rhombohedral Hf₃O (R3̄c) / DFT-LDA / cell volume (hexagonal axes, 24 atoms) 389.7 Å³ / volume per atom 16.24 Å³
orthorhombic ScNiGa₄ (Cmcm) / r²SCAN / cell volume 378.5 Å³ / number of formula units Z 4
monoclinic LaCuSe₂ (P2₁/c) / r2SCAN+rVV10 / unit-cell volume (Z = 4) 367.2 Å³
rhombohedral SrGa₂PtO₆ (R3̄) / MACE-MPA-0 (machine-learned potential) / unit cell volume (hexagonal axes, 30 atoms) 419.0 Å³